HSE06 hybrid DFT gives a sulfur atom occupying a phosphorus lattice site in In₂PSb in P3m1 (1 out of 9) a substitution energy E_sub of -0.02 eV.
r2SCAN meta-GGA predicts that BaSrAg2Te2F2 in P4mm has an elastic tensor component C11 of 90.4 GPa, an elastic tensor component C12 of 27.5 GPa, an elastic tensor component C13 of 38.7 GPa, an elastic tensor component C33 of 54.5 GPa, an elastic tensor component C44 of 21.6 GPa and an elastic tensor component C66 of 18.7 GPa.
r2SCAN meta-GGA gives Zr₃MoC₄ in I4/mmm (at the lattice parameters of Ti₃MoC₄) an average nearest-neighbor distance of 2.154 angstrom and an average distance from the Zr site to its 6 nearest neighbors of 2.165 angstrom.
r2SCAN with HSE06 band edges gives a fluorine interstitial in SbO₂F in Cc (remark: further charges may be stable) a zero-phonon line for hole capture in charge state -1 of 1.77 eV, a structural relaxation energy after a defect of charge -1 captures a hole of 0.93 eV, a mean phonon energy of the q → q + 1 hole-capture transition with q = -1 of 21 meV, a lower limit on the Huang–Rhys factor for hole capture by a center of charge -1 of 43.9, a classical NMP hole-capture barrier (initial charge state -1) of 0.19 eV and a peak emission energy Eem for hole capture at charge -1 (if radiative) of 0.84 eV.
r2SCAN+rVV10 with HSE06 band edges gives an oxygen atom occupying a sulfur lattice site in CsDyS₄ in P4/nbm (remark: further charges may be stable; 4f levels left out) an ε(-2/0) − Ev of 0.91 eV and an Ec − ε(-2/0) of 1.09 eV.
r2SCAN meta-GGA gives NbWNi₁₄ in P4/mmm a main component Vzz of the EFG tensor at Nb of -0.69 ×10²¹ V/m², a ηQ(Nb) of 0.00, an abs(CQ) for Nb of 5.32 MHz, a highest Nb NQR frequency of 0.887 MHz, a main component Vzz of the EFG tensor at W of 0.54 ×10²¹ V/m² and a ηQ(W) of 0.00.
HSE06 hybrid DFT predicts that BaMg₂F₇ in Cmmm has a calculated lowest direct bandgap of 1.85 eV.
PET-OMat-S (machine-learned potential) gives CaCuIn₅ in P4/mmm a softest optical mode frequency at q = 0 (negative if unstable) of 48.38 cm⁻¹.
r2SCAN meta-GGA predicts that CaMgInSn in Pmmm has a ⟨V_Bader⟩(Ca) of 14.4 Å3, a ⟨V_Bader⟩(Mg) of 9.9 Å3, a ⟨V_Bader⟩(In) of 35.8 Å3 and a ⟨V_Bader⟩(Sn) of 40.0 Å3.
r2SCAN meta-GGA gives chalcopyrite BeSiAs₂(101) in I-42d (top layer a half-occupied layer of As, then Be) a surface energy σ of 1.17 J/m^2.
r2SCAN meta-GGA predicts that TiMo₂ in Cmmm (at the lattice parameters of TiNb₂) has a softest optical mode frequency at q = 0 (negative if unstable) of 109.1 cm⁻¹.
r2SCAN+rVV10 predicts that indium oxybromide (InOBr) in Pmmn has a ⟨V_Bader⟩(In) of 13.3 Å3, a ⟨V_Bader⟩(O) of 13.9 Å3 and a ⟨V_Bader⟩(Br) of 36.5 Å3.